We ran HSE06 on Si(Ga)-Ca(Ga) in β-gallia and found that its net spin moment (charge +1) is 1 μB and its net spin moment (charge 0) is 0 μB.
We ran HSE06 on N(O)-Al(Si) in hafnium orthosilicate (I4₁/amd, no. 141) (remark: Al_Si–N_O(+4) has rearranged away from the named sites) and found that its net spin moment (charge +4) is 0 μB.
When Zr(Y)-Ge(Y) in C-type yttrium(III) oxide is calculated with HSE06, the net spin moment (charge +2) is 0 μB, the net spin moment (charge 0) is 0 μB, the net spin moment (charge -1) is 1 μB and the net spin moment (charge -2) is 0 μB.
When Ti on Si's site next to a vacancy of Si in 4H-SiC (P63mc) is calculated with HSE06 (remark: Ti_Si–v_Si(0) can rearrange into a lower defect; Ti_Si–v_Si can rearrange into a lower defect; another spin is within 0.1 eV), the net spin moment (charge 0) is 0 μB.
We ran HSE06 on B on Ga's site next to Si on Ga's site in wurtzite GaN (P63mc) and found that its net spin moment (charge +1) is 0 μB.
When Hᵢ-Fᵢ in alpha-quartz silicon dioxide (P3₂21, no. 154) is calculated with HSE06, the net spin moment (charge +1) is 1 μB, the net spin moment (charge 0) is 0 μB and the net spin moment (charge -2) is 0 μB.
When Hf on Al's site next to Hf on Al's site in θ-Al2O3 (C2/m) is calculated with HSE06 (remark: the host may rearrange around Hf_Al–Hf_Al(-1)), the net spin moment (charge -1) is 1 μB.
We ran HSE06 on Zn on Ga's site next to Zn on Ga's site in CuAu-I ordered InGaAs2 (P-4m2) (an ordered alloy) and found that its net spin moment (charge -2) is 0 μB.
We ran HSE06 on C(N)-Be(B) in hexagonal boron nitride (remark: another spin is within 0.1 eV) and found that its net spin moment (charge 0) is 2 μB.